| Formula | Symmetry | Theory | Average sound velocity vm [km s⁻¹] | Longitudinal sound velocity along the fastest direction [km s⁻¹] | Minimum sound velocity over all directions [km s⁻¹] | Acoustic impedance Z (polycrystal) [MRayl] | Cahill's glass limit of the phonon thermal conductivity at 300 K [W/m-K] |
|---|---|---|---|---|---|---|---|
| ScAlCO | P63mc, hexagonal | r2SCAN | 6.61 | 10.23 | 5.70 | 35.7 | 1.56 |